DFT results

With hybrid DFT (HSE06), we obtain for a disordered solid solution of In<sub>0.1</sub>Sc<sub>0.9</sub>TaO<sub>4</sub> (P2/c) a separation between the VBM and the conduction-band edge close to wave vector (0.27, 0.5, −0.36) of 6.16 eV.